Simulation summary

crystal  space group  method  mean vibrational frequency [cm-1]  θD (from mean phonon frequency) [K]  largest phonon band gap [cm-1]  zero-point vibrational energy [meV atom⁻¹]  specific heat at constant volume at 298 K [J g⁻¹ K⁻¹]
Sr2LaCoMnO7  Cm, #8  r2SCAN+U  285  547  0  53.1  0.464